First-principles data

BiAgP2Se6 (R-3)
functional: BLYP
remark: it relaxed far from the starting structure
unit cell volume (hexagonal axes, Z = 6): 3221 Å³

InGeBi (Cm)
functional: DFT (LDA)
cell volume V: 147.1 Å³
number of atoms in the cell: 6